DFT-r2SCAN gives SiC (Cmc2_1, No. 36) a total magnetic moment per formula unit of 0.00 μB.